Crystal  Symmetry  Case  experiment  Functional  Lattice specific heat Cv at 298 K (harmonic phonons, ML potential) [J/(mol K)]
NaAlF4 (sodium tetrafluoroaluminate)  P21/m, no. 11  -  -  a learned potential, harmonic, at constant volume, on a structure that the potential relaxed and DFT didn't  118.2
Fe17Lu2  R-3m, no. 166  -  -  PET-OMat, harmonic, at constant volume, on a structure that the potential relaxed and DFT didn't  439
YbLiAs  P-62m, no. 189  -  -  a learned potential, harmonic, at constant volume, on a structure that the potential relaxed and DFT didn't  69.0
GaAsH2Br2  C2221, no. 20  -  -  a learned potential, harmonic, at constant volume, on a structure that the potential relaxed and DFT didn't  112.8
Cu2Lu2Li2P3  P-3m1, no. 164  -  -  a learned potential, harmonic, at constant volume, on a structure that the potential relaxed and DFT didn't  197.1
Ca4Ge3Si2O14  P321, no. 150  -  -  a learned potential, harmonic, at constant volume, on a structure that the potential relaxed and DFT didn't  402
MgLu2Se4  Imma, no. 74  element: Mg  -  a learned potential, harmonic, at constant volume, on a structure that the potential relaxed and DFT didn't  167.3
AlLa  Pm-3m, no. 221  -  -  a learned potential, harmonic, at constant volume, on a structure that the potential relaxed and DFT didn't  47.4
CrLaO4F  Pnma, no. 62  -  -  a learned potential, harmonic, at constant volume, on a structure that the potential relaxed and DFT didn't  133.7
WTeO6  P21/c, no. 14  element: Te  -  a learned potential, harmonic, at constant volume, on a structure that the potential relaxed and DFT didn't  142.4
AlBiB2O6  C2, no. 5  -  -  a learned potential, harmonic, at constant volume, on a structure that the potential relaxed and DFT didn't  152
NaBF4 (sodium fluoroborate)  Pmn21, no. 31  -  NaBF4 (Cmcm): heat capacity 120.3 J/(mol K) (298 K)  a learned potential, harmonic, at constant volume, on a structure that the potential relaxed and DFT didn't  105.6